hybrid DFT (HSE06) run on defect stannite zinc gallium selenide finished: V/N = 24.3 Å^3/atom
DFT (r2SCAN) run on AuHgRe2Ti3 (P4/mmm, no. 123) finished: D_calc = 13.29 g/cm³, ΔE vs. competing phases = 61 meV atom⁻¹, cohesive energy (E_coh) = 5.09 eV/atom, total DOS at the Fermi energy = 0.44 per eV per atom
hybrid DFT (HSE06) run on MoV (Pm-3m, no. 221) finished: c44 = 18.29 GPa, ν_VRH = 0.417, speed of sound (longitudinal, polycrystalline) = 5.980 km/s, shear sound speed (polycrystalline) = 2.253 km/s, Debye characteristic temperature from elastic data = 315.3 K
r2SCAN with HSE06 band edges run on ordered ZnGeAs0.5P1.5 (C2, no. 5), Li atom occupying a Zn lattice site, under the most favorable growth conditions for the defect finished: defect formation energy at the valence band maximum (q = 0) = 1.19 eV, defect formation energy at the valence band maximum (q = -1) = 1.22 eV
DFT (r2SCAN) run on Pd3W (Pmmn, no. 59) finished: imaginary part of the interband dielectric function at 3 eV = 29, imaginary part of the interband dielectric function at 5 eV = 7.6
DFT (r2SCAN) run on Co2GaLi (I4/mmm, no. 139) finished: formation energy from the elements = -0.04 eV/atom
DFT (r2SCAN) run on Ca2NiZn (P2_1/m, no. 11) finished: magnitude of the Zn quadrupole coupling constant = 14.9 MHz, frequency of the uppermost Zn NQR line = 4.02 MHz
r2SCAN+U run on CrF6SrTl (Imma, no. 74) finished: ΔE_hull = 36 meV atom⁻¹, D_calc = 5.14 g/cm³, formation energy with SOC = -3.177 eV/atom